CoPd$_{4}$Ni$_{2}$Fe (P4mm) was studied in r2SCAN meta-GGA, where its unit cell volume (8 atoms) equals 105.2 Å³.
Within DFT (PBEsol), GeSi$_{9}$ (I$\bar{4}$) is found to have a unit cell volume of 405.9 Å³ and a number of formula units Z of 2.
Al$_{5}$PAsSb$_{3}$ (R3m) was studied in HSE12+SOC, where its unit cell volume (hexagonal axes) equals 780.8 Å³, its number of formula units Z equals 3 and its volume per atom equals 26.03 Å³.
β-HgS (F-43m) was studied in PBE+D4, where its unit cell volume equals 208.0 Å³ and its number of atoms in the cell equals 8.
Ca$_{2}$La$_{2}$Rh$_{3}$ (R$\bar{3}$m) was studied in r2SCAN meta-GGA, where its unit cell volume (hexagonal axes) equals 510.9 Å³, its number of formula units Z equals 3 and its volume per atom equals 24.33 Å³.
Within r2SCAN meta-GGA, RbMo3Se3 (P63/m, No. 176) is found to have a unit cell volume of 345.5 Å³ and a number of atoms in the cell of 14.
Within PET-OMat-S+D3(BJ) (machine-learned potential), Ca$_{3}$NSb (Pm$\bar{3}$m) is found to have a unit cell volume (Z = 1) of 110.9 Å³ and a volume per atom of 22.19 Å³.
Within r2SCAN meta-GGA, SiGeC$_{2}$ (Cm) is found to have a unit cell volume of 532.9 Å³ and a number of formula units Z of 12.
AlTa$_{2}$N$_{3}$ (P6$_{3}$/mmc) was studied in r2SCAN meta-GGA, where its unit cell volume equals 118.4 Å³, its number of atoms in the cell equals 12 and its volume per atom equals 9.870 Å³.
La$_{3}$Pd$_{4}$Ga$_{4}$ (Immm) was studied in DFT (PBEsol), where its unit cell volume (Z = 2) equals 456.4 Å³.
Within r²SCAN+rVV10, La$_{2}$CoC (Immm) is found to have a unit cell volume (8 atoms) of 194.3 Å³ and a volume per atom of 24.29 Å³.
BeCd$_{3}$Te$_{2}$Se$_{2}$ (Cmm2) was studied in MACE-MPA-0+D3(BJ) (machine-learned potential), where its unit cell volume (16 atoms) equals 448.4 Å³.
Ba$_{3}$SrSe$_{3}$Te (Immm) was studied in PET-OMAD-S (machine-learned potential), where its unit cell volume equals 570.9 Å³ and its number of formula units Z equals 2.
Within r²SCAN-L, sylvanite AgAuTe$_{4}$ is found to have a unit cell volume of 358.7 Å³ and a number of formula units Z of 2.
L12 TaAl$_{3}$ was studied in vdW-DF3-opt2, where its unit cell volume (Z = 1) equals 63.78 Å³.
Within vdW-DF-cx, WSiC$_{2}$ (P$\bar{4}$m2) is found to have a unit cell volume (Z = 1) of 47.89 Å³.
LuCl$_{3}$ (R$\bar{3}$) was studied in r²SCAN+rVV10, where its unit cell volume (hexagonal axes, Z = 6) equals 674.4 Å³.
Within DFT (PBEsol), ScAu$_{4}$ (I4/m) is found to have a unit cell volume of 172.2 Å³ and a number of atoms in the cell of 10.
Cd4HgS4Te (Imm2) was studied in Stillinger-Weber (force field), where its unit cell volume equals 530.5 Å³, its number of formula units Z equals 2 and its volume per atom equals 26.52 Å³.
WGeSi (Cm) was studied in DFT-LDA, where its unit cell volume (Z = 6) equals 250.0 Å³ and its volume per atom equals 13.89 Å³.
SnGeSeTe (Pm) was studied in DFT-LDA, where its unit cell volume (8 atoms) equals 209.5 Å³ and its volume per atom equals 26.19 Å³.
stannite-type Cu$_{2}$HgGeS$_{4}$ was studied in DFT (PBEsol), where its unit cell volume (Z = 2) equals 311.4 Å³ and its volume per atom equals 19.46 Å³.
ScTaPb$_{2}$Ge$_{2}$ (C2) was studied in DFT (PBE), where its unit cell volume equals 252.4 Å³ and its number of formula units Z equals 2.
YRhZnSi (Cmcm) was studied in r2SCAN meta-GGA, where its unit cell volume equals 284.2 Å³ and its number of formula units Z equals 4.
Within PET-MAD-S 1.6 (machine-learned potential), Zr$_{3}$Mo$_{2}$ (I4/mmm) is found to have a unit cell volume (10 atoms) of 199.5 Å³.
Within SevenNet-0 (machine-learned potential), In2AlBi3 (P3m1, No. 156) is found to have a unit cell volume (6 atoms) of 228.9 Å³ and a volume per atom of 38.14 Å³.
ordered Sc$_{0.8}$Ga$_{0.2}$N (C2/m) was studied in r2SCAN meta-GGA, where its unit cell volume (20 atoms) equals 220.3 Å³ and its volume per atom equals 11.02 Å³.
Within vdW-DF2, CdHg$_{2}$Zn$_{2}$Se$_{5}$ (R3m) is found to have a unit cell volume (hexagonal axes) of 908.5 Å³ and a number of formula units Z of 3.
Sm$_{2}$PbTe (I4$_{1}$/amd) was studied in r²SCAN+rVV10, where its unit cell volume (16 atoms) equals 501.6 Å³ and its volume per atom equals 31.35 Å³.
MoCo (P4/mmm) was studied in PET-OMAD-S (machine-learned potential), where its unit cell volume equals 25.11 Å³ and its number of atoms in the cell equals 2.
La$_{3}$B$_{6}$C$_{2}$N (C2/m) was studied in r2SCAN meta-GGA, where its unit cell volume equals 306.2 Å³ and its number of atoms in the cell equals 24.
Within DFT-LDA, Mg$_{2}$SeTe (P$\bar{6}$m2) is found to have a unit cell volume of 91.37 Å³ and a number of formula units Z of 1.